| formula | space group | case | theory | remark | energy difference ΔE with respect to the Imm2 ordered configuration [meV atom⁻¹] |
|---|---|---|---|---|---|
| Hg₃S₂Te | Cc, No. 9 | ordered variant in P1 | mBEEF | doubtful: it includes the strain energy of another functional's geometry | -1.743 |